First-principles data

## Zr₂B in R-3m
DFT-r2SCAN results
phonon energy at which the cumulative resistivity at 77 K reaches 50% of its total: 12 meV

## PrSi (praseodymium monosilicide) in Pnma
DFT-r2SCAN results
phonon energy at which the cumulative resistivity at 77 K reaches 50% of its total: 13 meV

## orthorhombic perovskite SrNbO₃
DFT-r2SCAN results
phonon energy at which the cumulative resistivity at 77 K reaches 50% of its total: 14 meV

## TiW₇ in Im-3m
PBEsol with spin–orbit coupling results
phonon energy at which the cumulative resistivity at 77 K reaches 50% of its total: 19 meV